DFT results

Within PET-OMAD-S (machine-learned potential), Hf2Zr3Se10 [I4/mmm] is found to have a cell volume of 681.9 Å³, a number of atoms in the cell of 30 and a volume per atom of 22.73 Å³. CaMgVI₆ [P312, #149] was studied in DFT (LDA), where its cell volume V (Z = 1) equals 302.2 Å³. Ti₂PtNiSi₄ [Pm, #6] was studied in PET-OMat-S (machine-learned potential), where its cell volume V (8 atoms) equals 119.1 Å³ and its volume per atom equals 14.88 Å³. Within DFT (LDA), Os₂Nb₄N₃ [R3m, #160] is found to have a unit cell volume (hexagonal axes, 27 atoms) of 323.5 Å³.